{"compound": "trigonal GST", "method": "rev-vdW-DF2", "volume of the unit cell [Å³]": 276.1, "number of formula units Z": 1}
{"compound": "AuSr2N", "space_group": "No. 11", "method": "PET-OMat-S (machine-learned potential)", "unit-cell volume [Å³]": 193.3, "number of atoms in the cell": 8, "volume per atom [Å³]": 24.16}
{"compound": "(C4H8S2)(Br2)", "space_group": "No. 2", "method": "r²SCAN+D4", "volume of the unit cell (Z = 1) [Å³]": 204.2}
{"compound": "AlZrHf4", "space_group": "No. 174", "method": "r²SCAN", "unit cell volume (Z = 1) [Å³]": 127.6}
{"compound": "Al2Zn15Mg2", "space_group": "No. 166", "method": "r²SCAN", "unit cell volume (hexagonal axes, 57 atoms) [Å³]": 881.8}
{"compound": "ordered PbSe0.5Te0.5", "space_group": "No. 166", "method": "PET-OMAD-S (machine-learned potential)", "unit-cell volume (hexagonal axes, 12 atoms) [Å³]": 370.3}
{"compound": "paraelectric LiNbO3", "space_group": "R-3c", "method": "DFT-LDA", "volume of the conventional unit cell (hexagonal axes) [Å³]": 309.0, "number of atoms in the cell": 30, "volume per atom [Å³]": 10.30}
{"compound": "In2KCsCl6", "space_group": "No. 146", "method": "r²SCAN+D3(BJ)-ATM", "unit-cell volume (hexagonal axes) [Å³]": 951.5, "number of atoms in the cell": 30}